crystal; space group; method; remark; result
wurtzite MgS; P63mc; WC; -; unit cell volume (4 atoms) 92.27 Å³
KCoGa6; P4/mmm; r²SCAN+rVV10; -; "unit cell volume 149.0 Å³; number of atoms in the cell 8; volume per atom 18.63 Å³"
intermetallic LiLaPt2Al2; P-3m1; r2SCAN; -; "unit cell volume 113.4 Å³; number of formula units Z 1"
gold gallium sulfide (AuGaS2); R-3m; r²SCAN+rVV10; -; "unit cell volume (hexagonal axes) 238.1 Å³; number of atoms in the cell 12; volume per atom 19.84 Å³"
barium tantalum molybdenum arsenide (BaTa18Mo16As4); P4/mmm; r²SCAN+rVV10; -; unit cell volume (Z = 1) 690.3 Å³
CMoNTi; P2/m; r2SCAN; -; "unit cell volume 79.60 Å³; number of atoms in the cell 8"
alpha-Tl; -; PBEsol; doubtful; unit cell volume (2 atoms) 57.29 Å³
BInPSb; Pmm2; HSE06; -; "unit cell volume 170.2 Å³; number of formula units Z 2"